Within r²SCAN, ScMoSi (Pnma) is found to have a volume of the unit cell of 202.7 Å³, a number of formula units Z of 4 and a volume per atom of 16.89 Å³.
As₃Sb₃Se₆Te₂W₄ (P3) was studied in r2SCAN+rVV10, where its cell volume V equals 469.1 Å³ and its number of formula units Z equals 1.
Within HSE, ILiMn₂O₆ (R3) is found to have a unit cell volume (hexagonal axes) of 349.6 Å³, a number of formula units Z of 3 and a volume per atom of 11.65 Å³.
Within r²SCAN, BaTiS3 (P21) is found to have a unit cell volume of 233.9 Å³ and a number of formula units Z of 2.
Within r2SCANh, LiLuO₈W₂ (P2/c) is found to have a volume of the conventional unit cell of 283.7 Å³, a number of formula units Z of 2 and a volume per atom of 11.82 Å³.
Within GGA-PBEsol, BaMn₂Sb₂ (I4/mmm) is found to have a unit-cell volume (10 atoms) of 252.7 Å³.
Within r2SCAN+U, C₂CuEuO₆ (C2/c) is found to have a unit cell volume (Z = 4) of 450.0 Å³ and a volume per atom of 11.25 Å³.
Within r2SCAN, at 300 K with vibrations, hexagonal close-packed Tm is found to have a cell volume of 61.46 Å³ and a number of atoms in the cell of 2.
Mg₂SeSiTe₃ (Cm) was studied in r²SCAN, where its unit cell volume (14 atoms) equals 458.3 Å³.
O₅Sc₂Sr₂ (P4/mmm) was studied in HSE, where its cell volume (9 atoms) equals 130.5 Å³.
Within r2SCAN+U, MnO₅Pb₄ (Cmcm) is found to have a cell volume V of 1056 Å³ and a number of atoms in the cell of 40.
gray As (R3̄m) was studied in PET-OMat-S (machine-learned potential), where its unit cell volume (hexagonal axes) equals 135.4 Å³ and its number of atoms in the cell equals 6.
FeO₃Ti (Cc) was studied in r2SCAN+U, where its unit cell volume (Z = 4) equals 210.6 Å³ and its volume per atom equals 10.53 Å³.
Within GGA-PBEsol, AlTiZn (Immm) is found to have a conventional cell volume of 181.2 Å³ and a number of atoms in the cell of 12.
Within r2SCAN+rVV10, BiLaNi (P4/nmm) is found to have a volume of the conventional unit cell (6 atoms) of 148.9 Å³ and a volume per atom of 24.81 Å³.
Within r²SCAN, KOCN (Ima2) is found to have a cell volume V of 254.9 Å³ and a number of formula units Z of 4.
Within HSE, Mg₃S₂Se (Immm) is found to have a unit cell volume of 221.7 Å³, a number of atoms in the cell of 12 and a volume per atom of 18.47 Å³.
Mo₂S₄Se₂W (R3m) was studied in HSE06+D3, where its unit cell volume (hexagonal axes) equals 469.8 Å³ and its number of formula units Z equals 3.
BaIrF6 (R-3m) was studied in GGA-PBE, where its cell volume (hexagonal axes, 24 atoms) equals 371.3 Å³ and its volume per atom equals 15.47 Å³.
Within DFT-LDA, Ba₂Zn₃ (Immm) (remark: doubtful: it relaxed to a cell whose proportions differ from the given one's by over 8%) is found to have a unit cell volume (10 atoms) of 256.9 Å³ and a volume per atom of 25.69 Å³.
Within r²SCAN, LaAlN2 (I-42d) is found to have a unit-cell volume (Z = 4) of 225.6 Å³.
Within GGA-PBEsol, VMoGeSi3 (Amm2) is found to have a unit-cell volume of 160.1 Å³ and a number of atoms in the cell of 12.
ordered RuGe₀.₂₅Si₀.₇₅ (P4/mmm) was studied in PET-OMat-S (machine-learned potential), where its unit cell volume equals 103.8 Å³ and its number of atoms in the cell equals 8.
InLi (Fd3̄m) was studied in RPBE, where its unit cell volume equals 338.5 Å³ and its number of formula units Z equals 8.